First-principles data

MS-PBEl gives Au2ScYSi2 (P3m1, No. 156) a unit cell volume of 114.0 Å³ and a number of formula units Z of 1.
PET-OMAD-S (machine-learned potential) predicts that Au3RhMg4 (Im-3m, No. 229) has a unit cell volume of 263.0 Å³, a number of formula units Z of 2 and a volume per atom of 16.44 Å³.